Crystal, Space group, Method, Result
ABW-type AlO4RbSi, -, r2SCAN+rVV10, unit-cell volume 421.4 Å³; number of atoms in the cell 28
tetragonal SbSiV, P4/nmm, DFT-r2SCAN, volume of the unit cell (6 atoms) 97.92 Å³; volume per atom 16.32 Å³
CdCl2, R-3m, DFT-PBEsol, "volume of the unit cell (hexagonal axes, 9 atoms) 237.0 Å³"
ErBi, Fm-3m, r2SCAN+rVV10, unit cell volume (Z = 4) 240.4 Å³; volume per atom 30.05 Å³
rhombohedral InSe3Tl, R3m, PBE+D3(BJ), unit cell volume (hexagonal axes) 375.4 Å³; number of formula units Z 3
orthorhombic Cd4S2SeTe, Amm2, DFT-PBEsol, unit cell volume (16 atoms) 444.0 Å³
orthorhombic N8Si5Sr2, Pmn21, LAK, unit cell volume 366.6 Å³; number of formula units Z 2; volume per atom 12.22 Å³
monoclinic Pb5S2Se4Sn, P2/m, DFT-PBEsol, unit-cell volume (Z = 1) 324.7 Å³
rhombohedral C5MoSi4, R3m, DFT-r2SCAN, "unit cell volume (hexagonal axes, Z = 3) 325.2 Å³; volume per atom 10.84 Å³"
orthorhombic Rh5Sn3, Pbam, DFT-r2SCAN, unit-cell volume (16 atoms) 255.7 Å³
trigonal As3B4In2N3, P3m1, mBEEF, volume of the unit cell 150.6 Å³; number of formula units Z 1
orthorhombic BeMgS2, Pmn21, r2SCAN+rVV10, volume of the unit cell (16 atoms) 259.0 Å³
monoclinic Ga4SeTe3, Pm, rVV10, unit-cell volume 241.6 Å³; number of formula units Z 1
Cu2CdGeSe2Te2, C2, DFT (LDA), unit-cell volume (16 atoms) 402.0 Å³
YPtNi, Imma, r2SCAN+rVV10, cell volume 199.9 Å³; number of formula units Z 4; volume per atom 16.66 Å³
orthorhombic MoSi2V, Pmm2, MS1, unit cell volume 55.33 Å³; number of formula units Z 1; volume per atom 13.83 Å³